Computed values

crystal	space group	functional	result
tetragonal Ru5MnSc4	P4/mmm	DFT-r2SCAN	electrons per atom (filled shells, Sc 3d) 1.8; band centre from the Fermi level (filled shells, Sc 3d) -1.90 eV; electrons per atom (filled shells, Mn 3d) 5.5; band centre from the Fermi level (filled shells, Mn 3d) -2.87 eV; electrons per atom (filled shells, Ru 4d) 7.5; band centre from the Fermi level (filled shells, Ru 4d) -1.90 eV
monoclinic Zn3IrSr3	C2/m	DFT-r2SCAN	electrons per atom (filled shells, Ir 5d) 8.8; band centre from the Fermi level (filled shells, Ir 5d) -2.01 eV; electrons per atom (filled shells, Zn 3d) 10; band centre from the Fermi level (filled shells, Zn 3d) -7.27 eV